At the PBEsol level, YWN3 (space group R3c) shows a volume of the unit cell (hexagonal axes, Z = 6) of 359.2 Å³ and a volume per atom of 11.97 Å³. At the r2SCAN+rVV10 level, Rb4Fe2S5 (space group P-1) shows a volume of the unit cell (22 atoms) of 620.2 Å³.